monoclinic Cs2K2B10O17 in C2/c, monoclinic
functional: r2SCAN
elastic constant (C44): 44.6 GPa
elastic constant (C55): 20.7 GPa
elastic constant (C66): 6.7 GPa
elastic constant (C15): -11.0 GPa
elastic constant (C25): 4.5 GPa
elastic constant (C35): -33.4 GPa

trigonal Y2Cu6Al in P-3m1, trigonal
functional: r2SCAN
elastic constant (C11): 150 GPa
elastic constant (C12): 64.8 GPa
elastic constant (C13): 91.6 GPa
elastic constant (C33): 149 GPa
elastic constant (C44): 38.7 GPa
elastic constant (C14): 19.5 GPa

monoclinic CsPb3Br7 in C2/m, monoclinic
functional: r2SCAN+rVV10
elastic constant (C44): 11.7 GPa
elastic constant (C55): 12.5 GPa
elastic constant (C66): 7.3 GPa
elastic constant (C15): 5.7 GPa
elastic constant (C25): 9.4 GPa
elastic constant (C35): 1.3 GPa

orthorhombic MgHg2Te3 in Cmc2_1, orthorhombic
functional: r2SCAN+rVV10
elastic constant (C11): 57.4 GPa
elastic constant (C12): 35.1 GPa
elastic constant (C13): 27.7 GPa
elastic constant (C22): 58.1 GPa
elastic constant (C23): 28.3 GPa
elastic constant (C33): 71.4 GPa